DFT results

Formula; Space group; Theory; Computed difference between the direct and fundamental band gaps (GLLB-SC) [eV]
tetragonal PbSn2O4; P4_2/mbc; GLLB-SC; 0.05
tetragonal AlGeSbO6; P4_2nm; GLLB-SC; 0.00
CaB2C2; I4/mcm; GLLB-SC; 0.35